First-principles data

Calculations on orthorhombic Zr₂TiMo₉ (space group #71) with r²SCAN+SOC yield a mean density of states in a window of roughly ±0.4 eV centred on EF of 0.655 states/eV per atom.

Calculations on electrons in half-Heusler YPdBi (space group F-43m) with r²SCAN + SOC (remark: The undoped crystal's own electrons and holes change the coefficient by 10 μV/K or more up to 10¹⁹ per cm³ at 300 K, up to 10²⁰ at 600 K and up to 10²⁰ at 900 K, and the second set's often at heavier doping and lower temperature too. Those values, of which some even have their sign reversed, hang on the gap, and on giving electrons and holes the same relaxation time. HSE06 gives these bands a gap of 0.12 eV) yield a Seebeck coefficient at 900 K and a carrier concentration of 1e+18 cm⁻³ of -23 μV/K, a Seebeck coefficient at 900 K and a carrier concentration of 1e+19 cm⁻³ of -35 μV/K, a Seebeck coefficient at 900 K and a carrier concentration of 1e+20 cm⁻³ of -136 μV/K and a Seebeck coefficient at 900 K and a carrier concentration of 1e+21 cm⁻³ of -135 μV/K.

Calculations on monoclinic Bi₃AsS₃ (space group #11) with r²SCAN + SOC (remark: The undoped crystal's own electrons and holes change the coefficient by 10 μV/K or more up to 10¹⁹ per cm³ at 300 K, up to 10²⁰ at 600 K and up to 10²⁰ at 900 K, and the second set's often at heavier doping and lower temperature too. Those values hang on the gap, and on giving electrons and holes the same relaxation time. r2SCAN usually makes a gap too narrow. HSE06 gives these bands a gap of 0.05 eV) yield an undoped electrical conductivity over relaxation time along the best-conducting direction at 300 K of 1.8 ×10¹⁸ per Ω m s, an undoped electrical conductivity over relaxation time along the best-conducting direction at 600 K of 6.7 ×10¹⁸ per Ω m s, an undoped electrical conductivity over relaxation time along the best-conducting direction at 900 K of 13 ×10¹⁸ per Ω m s, an undoped electrical conductivity over relaxation time along the second principal axis at 300 K of 1.1 ×10¹⁸ per Ω m s, an undoped electrical conductivity over relaxation time along the second principal axis at 600 K of 4.0 ×10¹⁸ per Ω m s and an undoped electrical conductivity over relaxation time along the second principal axis at 900 K of 8.4 ×10¹⁸ per Ω m s.

Calculations on monoclinic Cu₂TiF₈ (space group #12) with r²SCAN+rVV10 yield a convex hull distance ΔE_hull of 85 meV per atom, an E_coh of 4.45 eV atom⁻¹ and a volumetric mass density of 4.17 g cm⁻³.